First-principles data

Task: estimate the r²SCAN result for Gd3AlO (Pm-3m).
Answer: quadrupole coupling size (Al) 0.496 MHz, highest NQR line (Al) 0.149 MHz, field gradient Vzz (O) -0.08 ×10²¹ V/m², field gradient's asymmetry (O) 0.00, quadrupole coupling size (O) 0.052 MHz and highest NQR line (O) 0.016 MHz

Task: estimate the r²SCAN result for Ba3Hf2O5S2 (I4/mmm).
Answer: quadrupole coupling size (S) 4.73 MHz and highest NQR line (S) 2.37 MHz